Computed values

monoclinic CCoO$_6$W (space group P2$_1$/c, monoclinic) by r²SCAN+U → largest atomic moment 2.64 μB, magnetisation 0.00 T, lead of parallel spins over the best other order -4 meV per magnetic atom
monoclinic La$_3$O$_6$Ti (space group P2$_1$/c, monoclinic) by r²SCAN+U (remark: the magnetic order is undecided) → largest atomic moment 0.68 μB, magnetisation 0.08 T, lead of parallel spins over the best other order 0.0 meV per magnetic atom
monoclinic O$_6$SiV$_2$ (space group C2/c, monoclinic) by r²SCAN+U → largest atomic moment 0.69 μB, magnetisation 0.00 T, lead of parallel spins over the best other order -5 meV per magnetic atom
tetragonal copper(II) gallate (space group I4$_1$/amd, tetragonal) by r²SCAN+U → largest atomic moment 0.74 μB, magnetisation 0.00 T, lead of parallel spins over the best other order -4 meV per magnetic atom
tetragonal HfHg$_4$TiZr$_2$ (space group P4/mmm, tetragonal) by GGA-PBEsol → largest atomic moment 0.83 μB, magnetisation 0.00 T, size of the spin polarisation at Fermi level 0.00 %, lead of parallel spins over the best other order -27 meV per magnetic atom
monoclinic GaSnTi (space group P2, monoclinic) by r2SCAN meta-GGA → largest atomic moment 0.55 μB, magnetisation 0.02 T, size of the spin polarisation at Fermi level 5 %
tetragonal Co$_4$MnSi$_3$ (space group P4/mmm, tetragonal) by r2SCAN meta-GGA → largest atomic moment 3.33 μB, magnetisation 0.95 T, size of the spin polarisation at Fermi level 96 %, lead of parallel spins over the best other order 41 meV per magnetic atom
cubic Cd$_6$O$_8$Rh (space group Fm$\bar{3}$m, cubic) by r2SCAN meta-GGA → largest atomic moment 0.53 μB, magnetisation 0.06 T, lead of parallel spins over the best other order 5 meV per magnetic atom
hexagonal N$_{15}$V$_{14}$ (space group P$\bar{6}$m2, hexagonal) by r2SCAN meta-GGA → largest atomic moment 0.65 μB, magnetisation 0.00 T, size of the spin polarisation at Fermi level 0.00 %, lead of parallel spins over the best other order -14 meV per magnetic atom
rhombohedral Ca$_4$FeNi$_3$O$_8$ (space group R$\bar{3}$m, rhombohedral) by r²SCAN+U → largest atomic moment 3.52 μB, magnetisation 0.00 T, lead of parallel spins over the best other order -1 meV per magnetic atom
monoclinic Cr$_3$RbS$_5$ (space group C2/m, monoclinic) by r2SCAN meta-GGA (remark: the magnetic order is undecided) → largest atomic moment 2.77 μB, magnetisation 0.00 T, lead of parallel spins over the best other order -16 meV per magnetic atom
hexagonal Fe$_3$Ni$_{13}$ (space group P$\bar{6}$m2, hexagonal) by r2SCAN meta-GGA → largest atomic moment 3.15 μB, magnetisation 1.25 T, size of the spin polarisation at Fermi level 63 %, lead of parallel spins over the best other order 43 meV per magnetic atom
NiMn2GeO6 (space group R3) by r²SCAN+U → largest atomic moment 4.08 μB, magnetisation 0.70 T, lead of parallel spins over the best other order -18 meV per magnetic atom
Mn5Co6Si (space group Immm) by r2SCAN meta-GGA → largest atomic moment 3.08 μB, magnetisation 1.81 T, size of the spin polarisation at Fermi level 100 %, lead of parallel spins over the best other order 60 meV per magnetic atom
orthorhombic Gd$_3$Ni$_2$Pb (space group Pmmn, orthorhombic) by r2SCAN meta-GGA (remark: the magnetic order is undecided) → largest atomic moment 7.14 μB, magnetisation 0.00 T, size of the spin polarisation at Fermi level 0.00 %, lead of parallel spins over the best other order -1 meV per magnetic atom
rhombohedral Ba$_4$CaMn$_2$MoO$_{12}$ (space group R3m, rhombohedral) by r²SCAN+U → largest atomic moment 2.54 μB, magnetisation 0.00 T, lead of parallel spins over the best other order -13 meV per magnetic atom
MnTaO4 (space group I41md) by r2SCAN meta-GGA → largest atomic moment 3.32 μB, magnetisation 0.70 T, lead of parallel spins over the best other order 11 meV per magnetic atom
NpS2 (space group P-3m1) by r²SCAN+rVV10 → largest atomic moment 2.91 μB, magnetisation 0.00 T
tetragonal Ni$_3$Zn (space group I4/mmm, tetragonal) by r2SCAN meta-GGA → largest atomic moment 0.72 μB, magnetisation 0.41 T, size of the spin polarisation at Fermi level 62 %, lead of parallel spins over the best other order 33.7 meV per magnetic atom
rhombohedral S$_3$Sr$_4$ (space group R$\bar{3}$m, rhombohedral) by r2SCAN meta-GGA → largest atomic moment 0.17 μB, magnetisation 0.00 T, size of the spin polarisation at Fermi level 7 %
monoclinic AgCl$_6$CuRe (space group P2$_1$, monoclinic) by r²SCAN+rVV10 → largest atomic moment 1.70 μB, magnetisation 0.00 T, lead of parallel spins over the best other order -13 meV per magnetic atom
tetragonal Sc$_2$Zn$_3$ (space group I4/mmm, tetragonal) by r2SCAN meta-GGA → largest atomic moment 0.16 μB, magnetisation 0.00 T, size of the spin polarisation at Fermi level 0.00 %, lead of parallel spins over the best other order -5 meV per magnetic atom
tetragonal manganese sulfide (space group I4/m, tetragonal) by HSE06 hybrid DFT → largest atomic moment 4.28 μB, magnetisation 0.00 T, lead of parallel spins over the best other order -125.4 meV per magnetic atom; vs measured: MnS (α, Fm-3m): ordered moment = 5 μB (for Mn, low temperature, neutron diffraction)
tetragonal NpO$_6$W (space group P4, tetragonal) by r²SCAN+U → largest atomic moment 1.02 μB, magnetisation 0.00 T, lead of parallel spins over the best other order -13 meV per magnetic atom